Computed values

When Sc5Ta2B12 (space group Immm) is calculated with r²SCAN, harmonic, the edge wavenumber ratio ν_high/ν_low for the first gap in the r2SCAN lattice vibration spectrum (1 in the absence of a gap) is 1.04, the zero-point energy E_ZP from r2SCAN phonons is 87.5 meV/atom and the vibrational contribution to the entropy at 298 K using the r²SCAN functional is 238 J/(mol K).